First-principles data

We ran DFT (r2SCAN) on the (110) facet of In4GeS4 (Pa-3, cubic) (a half layer of In2Ge2S2 termination above In, from the bulk band edges) and found that its surface ionization energy is 6.1 eV.
We ran hybrid DFT (HSE06) on the (010) facet of clinopyroxene CaMnSi2O6 (2 O termination above Ca, from the bulk band edges) and found that its surface ionization energy is 6.4 eV.
We ran hybrid DFT (HSE06) on the (10-1) facet of CuWO3F2 (P2_1/m, monoclinic) (2 F termination above W, from the bulk band edges) and found that its surface ionization energy is 9.0 eV.
When the (001) facet of ErAgTe2 (P-42_1m, tetragonal) is calculated with r2SCAN+rVV10 (remark: 4f levels left out), the surface ionization energy is 5.4 eV.
When the (001) facet of BaSrCu2O4 (Amm2, orthorhombic) (O termination above Ba, from the bulk band edges) is calculated with hybrid DFT (HSE06), the surface ionization energy is 3.4 eV.
When the (201) facet of Mg7NiO8 (P4/mmm, tetragonal) (Mg2O2 termination above MgNiO2, from the bulk band edges) is calculated with hybrid DFT (HSE06), the surface ionization energy is 5.8 eV.
When the (10-2) facet of δ-yttrium(III) sulfide (S termination above S and 2 S, from the bulk band edges) is calculated with DFT (r2SCAN), the surface ionization energy is 6.5 eV.
When the (112) facet of La3CrN5 (I4/mcm, tetragonal) (a half layer of La termination above N, from the bulk band edges) is calculated with hybrid DFT (HSE06), the surface ionization energy is 2.2 eV.
When the (100) facet of calcium cyanamide (CaCN2) (Pnma, orthorhombic) (N termination above Ca, from the bulk band edges) is calculated with hybrid DFT (HSE06), the surface ionization energy is 5.8 eV.
We ran hybrid DFT (HSE06) on the (110) facet of Ag2SnTe3 (Cmc2_1, orthorhombic) (film 13.5 angstroms in thickness) and found that its surface ionization energy is 5.4 eV.
We ran DFT (r2SCAN) on the (100) facet of cristobalite-type boron phosphate and found that its surface ionization energy is 9.2 eV.
We ran DFT (r2SCAN) on the (100) facet of CaSnO2S (P4mm, tetragonal) (CaO termination above SnOS, from the bulk band edges) and found that its surface ionization energy is 4.2 eV.
When a two-dimensional crystal of ScInSnF6 (P3, trigonal) (1 monolayer) is calculated with v2-sregTM (remark: doubtful), the surface ionization energy is 7.6 eV.
When the (001) facet of Ba2IrO5 (Pnma, orthorhombic) is calculated with DFT (r2SCAN), the surface ionization energy is 3.4 eV.
We ran r2SCAN+D3(BJ) on a two-dimensional crystal of ZrSnSe4 (P2/c, monoclinic) (N = 2 layers) and found that its surface ionization energy is 6.3 eV.
When the (100) facet of NaAlSe2 (I4/mcm, tetragonal) (film 11.3 angstroms in thickness) is calculated with HISS, the surface ionization energy is 7.1 eV.